rhombohedral FeRhO3 (R3m); r2SCAN+U; total magnetic moment per formula unit 0.00 μB
ε1-Cu3Ge (Pmmn); r2SCAN+rVV10; magnetic moment per formula unit 0.00 μB
Cu2Mg(PO4)2 (P-1); r2SCAN+U; magnetic moment 0.00 μB/formula unit
tetragonal ThCo2Sn2 (P4/nmm); r²SCAN; magnetic moment per formula unit 0.00 μB
orthorhombic SiCH2Br2 (Ama2); r2SCAN+rVV10; net moment 0.00 μB/formula unit
tetragonal Y2HfSi (I4/mcm); r²SCAN; net magnetisation 0.00 μB per formula unit
Pb4HgS5 (P1); r2SCAN+rVV10; magnetic moment 0.00 μB per formula unit
SrFeVF10 (Pc); r²SCAN; magnetic moment 0.00 μB/formula unit
rhombohedral FeIrF6 (R-3); r2SCAN+U; net magnetic moment 5.00 μB per formula unit
Ta6Co7 (R-3m); r²SCAN; total magnetic moment per formula unit 0.00 μ_B
KAuO2 (Pmmm); r2SCAN+rVV10; total magnetic moment per formula unit 0.00 μB
CaZn2Sb2 (P-3m1); r2SCAN+rVV10; total spin moment 0.00 μB/formula unit
tetragonal MgGa2SnN4 (I-4); r²SCAN; magnetic moment per formula unit 0.00 μB
tetragonal InPaO4 (P4/mmm); r²SCAN; net magnetisation 0.00 μB per formula unit
rhombohedral Ba7Nb6O21 (R-3m); r2SCAN+rVV10; total magnetic moment 0.00 μB per formula unit
orthorhombic Cu3Ga (Pmmn); r²SCAN; net moment per formula unit 0.00 μB
Pd6NiBi (P4/mmm); MS-B86bl (remark: another spin order may be lower); magnetic moment 1.43 μB per formula unit
monoclinic Ti15VS32 (C2/m); r2SCANh (remark: the magnetic order is undecided); net magnetisation 1.00 μB per formula unit
monoclinic NiHfS2 (P2_1/m); r²SCAN; total magnetic moment 0.00 μB per formula unit
tetragonal MnFe5Ga4 (P4/mmm); PBEsol (remark: another spin order may be lower); total spin moment 4.42 μB/formula unit
tetragonal K5AuSe2 (I4/mcm); r2SCAN+rVV10; magnetic moment 0.00 μB/formula unit
trigonal Co8Ir15Zn9 (P3m1); r²SCAN (remark: the magnetic order is undecided); total magnetic moment 23.12 μB per formula unit
tetragonal LaNiFeAl2 (P4/nmm); MGGAC (remark: another spin order may be lower); total spin moment 2.06 μB per formula unit
tetragonal TiMn4ZnGa2 (I4_1/amd); r²SCAN; total spin moment per formula unit 11.7 μB
tetragonal Mn8H5 (P-4m2); r²SCAN; total spin moment 0.12 μB per formula unit
monoclinic NiH4As2O8 (P2/c); r2SCAN+U; magnetic moment 0.00 μB per formula unit
Co8Ga (I4/mmm); SOGGA; total magnetic moment 11.64 μB per formula unit
hexagonal Li6B5C7 (P-62m); PBE; total magnetic moment 0.00 μB per formula unit
monoclinic Y3ZnAl3 (C2/m); r²SCAN; total magnetic moment per formula unit 0.71 μB
cubic MnRu (Pm-3m); WC; total magnetic moment 3.04 μB per formula unit
cubic Zr2IrZn (Fm-3m); r²SCAN; magnetic moment per formula unit 0.00 μB
MgCoPCl (I-4m2); WC (remark: not the ground state); net magnetic moment 2.04 μB per formula unit